DFT results

We ran r2SCAN on HfNb3Mn4 [P4/mmm, #123] and found that its reflectance (λ = 450 nm) is 63 %, its reflectance (λ = 550 nm) is 62 %, its reflectance (λ = 633 nm) is 60 % and its reflectance (λ = 650 nm) is 60 %. We ran r2SCAN on La2Ag3ZnGa4 [P-4m2, #115] and found that its reflectance (λ = 450 nm) is 47 %, its reflectance (λ = 550 nm) is 54 %, its reflectance (λ = 633 nm) is 57 % and its reflectance (λ = 650 nm) is 57 %. We ran r2SCAN on BaLaMg2 [P4/mmm, #123] and found that its reflectance (λ = 450 nm) is 48 %, its reflectance (λ = 550 nm) is 59 %, its reflectance (λ = 633 nm) is 54 % and its reflectance (λ = 650 nm) is 54 %. When Ba2Pd3CuSb4 [P-4m2, #115] is calculated with r2SCAN, the reflectance (λ = 450 nm) is 34 %, the reflectance (λ = 550 nm) is 30 %, the reflectance (λ = 633 nm) is 49 % and the reflectance (λ = 650 nm) is 50 %. We ran r2SCAN on Mg4Ag5Zn [P4/mmm, #123] and found that its reflectance (λ = 450 nm) is 77 %, its reflectance (λ = 550 nm) is 72 %, its reflectance (λ = 633 nm) is 62 % and its reflectance (λ = 650 nm) is 61 %. When Mo2Rh6Pt [Fmmm, #69] is calculated with r2SCAN, the reflectance (λ = 450 nm) is 72 %, the reflectance (λ = 550 nm) is 73 %, the reflectance (λ = 633 nm) is 73 % and the reflectance (λ = 650 nm) is 73 %. When Nowotny phase Nb5Si3N is calculated with r2SCAN, the reflectance (λ = 450 nm) is 46 %, the reflectance (λ = 550 nm) is 54 %, the reflectance (λ = 633 nm) is 56 % and the reflectance (λ = 650 nm) is 56 %. We ran r2SCAN on Ti5ZnIn4 [P4/mmm] and found that its reflectance (λ = 450 nm) is 46 %, its reflectance (λ = 550 nm) is 49 %, its reflectance (λ = 633 nm) is 50 % and its reflectance (λ = 650 nm) is 50 %. We ran r2SCAN on Mn3CP [Cmcm, #63] and found that its reflectance (λ = 450 nm) is 47 %, its reflectance (λ = 550 nm) is 51 %, its reflectance (λ = 633 nm) is 54 % and its reflectance (λ = 650 nm) is 55 %. We ran r2SCAN on Hf2Ni2Cu [Immm, #71] and found that its reflectance (λ = 450 nm) is 55 %, its reflectance (λ = 550 nm) is 53 %, its reflectance (λ = 633 nm) is 58 % and its reflectance (λ = 650 nm) is 59 %. We ran r2SCAN on Nb4Ir5In [P4/mmm] and found that its reflectance (λ = 450 nm) is 59 %, its reflectance (λ = 550 nm) is 59 %, its reflectance (λ = 633 nm) is 52 % and its reflectance (λ = 650 nm) is 51 %. We ran r2SCAN on Zr2CuGeSi3 [Cmcm, #63] and found that its reflectance (λ = 450 nm) is 53 %, its reflectance (λ = 550 nm) is 54 %, its reflectance (λ = 633 nm) is 54 % and its reflectance (λ = 650 nm) is 54 %. When Mg2Ag4ZnGa2 [C2/m, #12] is calculated with r2SCAN, the reflectance (λ = 450 nm) is 75 %, the reflectance (λ = 550 nm) is 79 %, the reflectance (λ = 633 nm) is 79 % and the reflectance (λ = 650 nm) is 79 %. When Hf4GePN2 [P-6m2, #187] is calculated with r2SCAN, the reflectance (λ = 450 nm) is 50 %, the reflectance (λ = 550 nm) is 56 %, the reflectance (λ = 633 nm) is 56 % and the reflectance (λ = 650 nm) is 57 %. When Hf6In2N [Fm-3m, #225] is calculated with r2SCAN, the reflectance (λ = 450 nm) is 47 %, the reflectance (λ = 550 nm) is 47 %, the reflectance (λ = 633 nm) is 49 % and the reflectance (λ = 650 nm) is 51 %. We ran r2SCAN on Ca2MgSbN [P4/mmm, #123] and found that its reflectance (λ = 450 nm) is 34 %, its reflectance (λ = 550 nm) is 30 %, its reflectance (λ = 633 nm) is 29 % and its reflectance (λ = 650 nm) is 29 %. When Ag3Au2Zn8 [R-3m, #166] is calculated with r2SCAN, the reflectance (λ = 450 nm) is 71 %, the reflectance (λ = 550 nm) is 71 %, the reflectance (λ = 633 nm) is 71 % and the reflectance (λ = 650 nm) is 71 %. We ran r2SCAN on Sr2Au4InAl3 [P-4m2, #115] and found that its reflectance (λ = 450 nm) is 67 %, its reflectance (λ = 550 nm) is 74 %, its reflectance (λ = 633 nm) is 68 % and its reflectance (λ = 650 nm) is 68 %. When TiPdPtZn [I-4m2, #119] is calculated with r2SCAN, the reflectance (λ = 450 nm) is 47 %, the reflectance (λ = 550 nm) is 54 %, the reflectance (λ = 633 nm) is 53 % and the reflectance (λ = 650 nm) is 53 %. When Sc2Pt2CuZn [Ibam, #72] is calculated with r2SCAN, the reflectance (λ = 450 nm) is 52 %, the reflectance (λ = 550 nm) is 56 %, the reflectance (λ = 633 nm) is 56 % and the reflectance (λ = 650 nm) is 56 %. When Cs2NaCdF6 [Fm-3m, #225] is calculated with r2SCAN, the reflectance (λ = 450 nm) is 0.0 %, the reflectance (λ = 550 nm) is 25 %, the reflectance (λ = 633 nm) is 25 % and the reflectance (λ = 650 nm) is 23 %. We ran r2SCAN on RhAu2Zn4 [I4/mmm, #139] and found that its reflectance (λ = 450 nm) is 56 %, its reflectance (λ = 550 nm) is 68 %, its reflectance (λ = 633 nm) is 80 % and its reflectance (λ = 650 nm) is 81 %. We ran r2SCAN on Ta4Ru [I4/m, #87] and found that its reflectance (λ = 450 nm) is 55 %, its reflectance (λ = 550 nm) is 56 %, its reflectance (λ = 633 nm) is 59 % and its reflectance (λ = 650 nm) is 60 %. When Au3Zn7 [C2/m, #12] is calculated with r2SCAN, the reflectance (λ = 450 nm) is 77 %, the reflectance (λ = 550 nm) is 79 %, the reflectance (λ = 633 nm) is 81 % and the reflectance (λ = 650 nm) is 81 %.